DFT results

crystal  space group  system  experiment  method  result
AlCaPd  P4/nmm  -  -  r²SCAN+SOC  electronic density of states near the Fermi level (within about 0.2 eV) 0.528 states/eV per atom
plutonium antimonide  P4/mmm  -  PuSb (Fm-3m): ordered moment = 0.63 μB (for Pu)  r2SCAN  electronic density of states near the Fermi level (within about 0.2 eV) 1.438 states/eV per atom; average band velocity magnitude at E$_F$ 2.221 10⁵ m/s; spin polarization around the Fermi energy 67.75 %; max. atomic spin moment m$_s$ 5.428 μ_B
IrMg$_2$Si$_2$  P4/mbm  -  -  PBEsol  electronic density of states near the Fermi level (within about 0.2 eV) 0.158 states/eV per atom
Ca$_2$PdRh$_3$  R$\bar{3}$m  on the lattice of Ca2Rh3Ni  -  PBEsol  electronic density of states near the Fermi level (within about 0.2 eV) 0.740 states/eV per atom